First-principles data

1. Ni3TeO6 (space group R3): r2SCAN+U total magnetic moment per atom 0.00 μB/atom
2. MnRhO3 (space group R-3): r2SCAN+rVV10 total magnetic moment per atom 0.80 μB/atom
3. Ca3CrN3H (space group P63/m): GGA-PBE total magnetic moment per atom 0.00 μB/atom
4. tetragonal CdP2: r²SCAN total magnetic moment per atom 0.00 μB/atom